Ga2ZnCuSr [I-4m2] by DFT-r2SCAN -> energy above hull 48 meV/atom, cohesive energy 2.93 eV/atom, states at Fermi level 0.43 per eV per atom, unenhanced Sommerfeld coefficient 5.05 mJ/(mol K²), density 6.05 g/cm³
PdCa3Ba [Pm-3m] by DFT-r2SCAN -> energy above hull 21 meV/atom, cohesive energy 2.79 eV/atom, states at Fermi level 0.75 per eV per atom, unenhanced Sommerfeld coefficient 8.85 mJ/(mol K²), density 3.09 g/cm³
ordered HfGe0.5Si0.5 [Amm2] by DFT-r2SCAN -> energy above hull 27 meV/atom, cohesive energy 6.07 eV/atom, states at Fermi level 0.22 per eV per atom, unenhanced Sommerfeld coefficient 1.02 mJ/(mol K²), density 10.9 g/cm³, formation energy with spin-orbit coupling -0.754 eV/atom
AgCu3 [P4/nmm] by DFT-r2SCAN -> energy above hull 57 meV/atom, cohesive energy 3.58 eV/atom, states at Fermi level 0.29 per eV per atom, unenhanced Sommerfeld coefficient 2.76 mJ/(mol K²), density 9.58 g/cm³
LuB2C [Pbam] by DFT-r2SCAN -> energy above hull 0.0 meV/atom, cohesive energy 6.71 eV/atom, states at Fermi level 0.18 per eV per atom, unenhanced Sommerfeld coefficient 1.72 mJ/(mol K²), density 8.59 g/cm³
Fe2Ni5Rh4 [C2/m] by DFT-r2SCAN -> energy above hull 57 meV/atom, cohesive energy 4.98 eV/atom, states at Fermi level 0.83 per eV per atom, unenhanced Sommerfeld coefficient 21.6 mJ/(mol K²), density 10.1 g/cm³
TiTaNb2 [F-43m] by DFT-r2SCAN -> energy above hull 55 meV/atom, cohesive energy 6.32 eV/atom, states at Fermi level 1.42 per eV per atom, unenhanced Sommerfeld coefficient 13.44 mJ/(mol K²), density 9.64 g/cm³, formation energy with spin-orbit coupling 0.048 eV/atom
Au2Sr2Ba5 [P-3m1] by DFT-r2SCAN -> energy above hull 49 meV/atom, cohesive energy 2.64 eV/atom, states at Fermi level 0.97 per eV per atom, unenhanced Sommerfeld coefficient 20.61 mJ/(mol K²), density 4.35 g/cm³, formation energy with spin-orbit coupling -0.340 eV/atom